compound & symmetry & method & quasiparticle renormalization factor Z at the VBM & CBM quasiparticle weight Z \\
\hline
Ir2CaO6 & P-31m & GW (G0W0@r²SCAN) & 0.65 & 0.63 \\